DFT results

MgNi15Al4 [P4/mmm]; r2SCAN; resistivity times mean free path along worst axis: 18.4 ×10⁻¹⁶ Ω m²; spin polarisation of current: 6 %
ScPS4 [P-1]; r²SCAN+rVV10; bulk over shear modulus: 1.62; longitudinal sound speed: 4.12 km/s; transverse sound speed: 2.40 km/s; mean sound speed: 2.66 km/s; Debye temperature: 283 K; minimum lattice thermal conductivity: 0.63 W/(m K)